Simulation summary

formula & symmetry & theory & bulk elastic modulus [GPa] \\
\hline
CaMgPt2Al & I-4m2 & PET-OMAD-S (machine-learned potential) & 93 \\
Ba$_2$AgZn$_4$Ga$_3$ & P$\bar{4}$m2 & r²SCAN & 53 \\